First-principles data

Na₃C₂As [R-3m]
functional: DFT (PBEsol)
cell volume (hexagonal axes): 1417 Å³
number of formula units Z: 12

NiCu₃Ru₅ [Imm2]
functional: DFT (PBEsol)
unit-cell volume (Z = 2): 224.1 Å³

hexagonal close-packed lead
functional: SevenNet-l3i5 (machine-learned potential)
unit-cell volume (2 atoms): 64.02 Å³

CrVO₃ [R32]
functional: r2SCAN+U
unit-cell volume (hexagonal axes): 298.5 Å³
number of atoms in the cell: 30

Ti₆VSb₂ [P-62m]
functional: r2SCAN meta-GGA
unit cell volume: 161.9 Å³
number of formula units Z: 1

B2 PdCu
functional: DFT (PBEsol)
cell volume: 25.97 Å³
number of atoms in the cell: 2

SrCa₂Ga₃ [Cmmm]
functional: r2SCAN meta-GGA
unit cell volume (Z = 2): 311.0 Å³

Rb₂Y₂Te₃S [P3m1]
functional: r2SCAN+rVV10
unit-cell volume: 272.5 Å³
number of formula units Z: 1

B₄Al₂PSb₅ [P3m1]
functional: r2SCAN meta-GGA
unit-cell volume (Z = 1): 242.7 Å³
volume per atom: 20.23 Å³

NaPaSe₂ [R-3m]
functional: r2SCAN+rVV10
cell volume (hexagonal axes, Z = 3): 304.4 Å³

LaGa₂ [Fd-3m]
functional: DFT (PBEsol)
volume of the conventional unit cell: 502.4 Å³
number of formula units Z: 8

Y₃Ir₂Au [P4/mmm]
functional: MACE-MPA-0 (machine-learned potential)
unit-cell volume (Z = 1): 128.5 Å³

Li₂OsTaO₆ [R3]
functional: r2SCAN meta-GGA
unit cell volume (hexagonal axes, Z = 3): 307.5 Å³

finnemanite (Pb₅As₃O₉Cl)
functional: r2SCAN meta-GGA
unit-cell volume (36 atoms): 661.0 Å³
volume per atom: 18.36 Å³

alpha-LiAlO2 [R-3m]
functional: HSE06 hybrid DFT
unit cell volume (hexagonal axes): 95.64 Å³
number of atoms in the cell: 12

Cr₆SnP [Pm-3]
functional: SevenNet-l3i5 (machine-learned potential)
cell volume (Z = 1): 99.13 Å³